## tetragonal Cs2MnF2Br4 in I4/mmm, #139
GAM results
remark: another spin order may be lower
total magnetic moment: 3.01 μB/formula unit

## LaAl in Cmcm
PBE results
magnetic moment: 0.00 μB/formula unit